Computed values

We ran CHGNet 0.3.0+D3(BJ) (machine-learned potential) on a 2D form of S1 Se1 Sn1 (P6_3mc, hexagonal) (4L) and found that its cleavage energy is 0.42 J m-2. When a sheet of TiP2O6F2 (P-3m1) (2 layers) is calculated with r2SCAN+D3(BJ), the cleavage energy is 0.29 J m-2.